DFT results

| crystal | space group | functional | conventional cell volume [Å³] | number of atoms in the cell |
|---|---|---|---|---|
| NbNiPt₆ | Fmmm | DFT-r2SCAN | 479.7 | 32 |